DFT results

r2SCAN predicts that ω-Fe has a width of the photon-energy range with hyperbolic dispersion of 0.00 eV and a mean ε2 over 800–2500 nm (interband only, no Drude term) of 21.
r2SCAN predicts that Ag3Ga (P-6m2) has a width of the photon-energy range with hyperbolic dispersion of 0.00 eV and a mean ε2 over 800–2500 nm (interband only, no Drude term) of 49.
r2SCAN predicts that BaPdCu2Ga4 (R-3m) has a width of the photon-energy range with hyperbolic dispersion of 0.15 eV and a mean ε2 over 800–2500 nm (interband only, no Drude term) of 28.
r2SCAN predicts that La3Au2N (C2/c) has a width of the photon-energy range with hyperbolic dispersion of 0.00 eV and a mean ε2 over 800–2500 nm (interband only, no Drude term) of 30.
r2SCAN gives Y2Pd4GaSi3 (P-4m2) a width of the photon-energy range with hyperbolic dispersion of 0.00 eV and a mean ε2 over 800–2500 nm (interband only, no Drude term) of 31.
r2SCAN gives La2Au3Ga (Imm2) a width of the photon-energy range with hyperbolic dispersion of 0.00 eV and a mean ε2 over 800–2500 nm (interband only, no Drude term) of 38.
r2SCAN gives Sc2Mg2Hf3 (Cmmm) a width of the photon-energy range with hyperbolic dispersion of 0.00 eV and a mean ε2 over 800–2500 nm (interband only, no Drude term) of 51.
r2SCAN predicts that Y2Pd4InGe3 (P-4m2) has a width of the photon-energy range with hyperbolic dispersion of 0.00 eV and a mean ε2 over 800–2500 nm (interband only, no Drude term) of 28.
r2SCAN predicts that Mg2TiRh2 (Cmmm) has a width of the photon-energy range with hyperbolic dispersion of 0.00 eV and a mean ε2 over 800–2500 nm (interband only, no Drude term) of 40.
r2SCAN predicts that La6YIn2 (C2/m) has a width of the photon-energy range with hyperbolic dispersion of 0.00 eV and a mean ε2 over 800–2500 nm (interband only, no Drude term) of 55.
r2SCAN gives RuRhPd2 (R3m) a width of the photon-energy range with hyperbolic dispersion of 0.00 eV and a mean ε2 over 800–2500 nm (interband only, no Drude term) of 76.
r²SCAN+rVV10 gives RbIBr3 (Pmmn) a width of the photon-energy range with hyperbolic dispersion of 2.83 eV and a mean ε2 over 800–2500 nm (interband only, no Drude term) of 0.13.